First-principles data

With r2SCAN meta-GGA, we obtain for NbSiSb [P4/nmm] an electrons per atom (filled shells, Nb 4d) of 4.6, a band centre from the Fermi level (filled shells, Nb 4d) of -2.82 eV, an electrons per atom (filled shells, Si 3p) of 2.7, a band centre from the Fermi level (filled shells, Si 3p) of -4.18 eV, an electrons per atom (filled shells, Sb 5s) of 1.5 and a band centre from the Fermi level (filled shells, Sb 5s) of -10.06 eV.

Calculations on Rb7NbAs4 [Pmn21] with r2SCAN+rVV10 yield a mean Bader charge (Rb) of 0.72 e, a mean Bader charge (Nb) of 1.33 e and a mean Bader charge (As) of -1.59 e.

With r2SCAN with HSE06 band edges, we obtain for ScPt3 on Cd2SeTe(110) (remark: this method failed its lab check) an electron barrier of -0.17 eV and a hole barrier of 1.26 eV.

Calculations on MnTiO4 [P21/c] with r2SCAN+U yield an elastic constant (C44) of 168 GPa, an elastic constant (C55) of 120 GPa, an elastic constant (C66) of 209 GPa, an elastic constant (C15) of 55.0 GPa, an elastic constant (C25) of -18.7 GPa and an elastic constant (C35) of 33.3 GPa.